DFT results

* monoclinic NaY(PO$_{4}$)F [C2/m, No. 12], substitutional N impurity at the O site, on the 8j site with fractional coordinates 0.19, 0.32, 0.65: r²SCAN with HSE06 band edges zero phonon line (electron capture at charge 0) 4.58 eV, relaxation energy (electron capture at charge 0) 1.55 eV, mean phonon energy (electron capture at charge 0) 73 meV, lower bound on the Huang Rhys factor (electron capture at charge 0) 21.1, emission peak if radiative (electron capture at charge 0) 3.04 eV
* Rh(111) on PbF2(110) (fluorite structure): r²SCAN+rVV10 with HSE06 band edges electron barrier 2.75 eV
* tetragonal HfTiO$_{4}$ [I4$_{1}$md, No. 109], conduction electrons: HSE06 with spin–orbit coupling Seebeck coefficient at 300 K (doping 1e+18 per cm³) -764 μV/K, Seebeck coefficient at 300 K (doping 1e+19 per cm³) -566 μV/K, Seebeck coefficient at 300 K (doping 1e+20 per cm³) -369 μV/K, Seebeck coefficient at 300 K (doping 1e+21 per cm³) -184 μV/K
* tetragonal Li$_{2}$InAlTe$_{4}$ [I$\bar{4}$, No. 82]: r²SCAN+rVV10 shifted to the HSE06 gap refractive index at long wavelengths 2.49, electronic permittivity 6.20, refractive index at 589 nm 2.73, birefringence at long wavelengths 0.014, birefringence at 589 nm 0.034, onset of direct absorption at 1 per μm 2.81 eV
* tetragonal Nb$_{4}$FeSi$_{3}$ [I4/mcm, No. 140]: r2SCAN shear modulus 102 GPa, Young's modulus 261 GPa, Poisson ratio 0.28, density 7.04 g/cm³, hydrostatic bulk modulus 196 GPa, universal anisotropy index 0.51
* Ti2Ta3Si4 [P21/c]: r2SCAN unscreened plasma energy of free electrons 3.13 eV, least unscreened plasma energy over polarisations 2.98 eV, lowest plasmon 19.89 eV, sunlight absorbed by an opaque piece 44 %, daylight through a 10 nm film 25 %, width of hyperbolic range 0.00 eV
* tetragonal Fe$_{3}$Ga$_{2}$Al [P4/mmm, No. 123]: PET-OMat-S (machine-learned potential) energy of formation -0.14 eV per atom
* monoclinic Rb$_{3}$NdHo$_{2}$Te$_{6}$ [C2/m, No. 12]: r²SCAN+rVV10 shifted to the HSE06 gap (remark: 4f levels left out) calculated onset above band gap 0.88 eV, onset of direct absorption at 10 per μm 2.91 eV, direct absorption at 589 nm 0.00 per μm, efficiency of an ideal solar cell 0.5 μm thick by direct absorption 4.7 %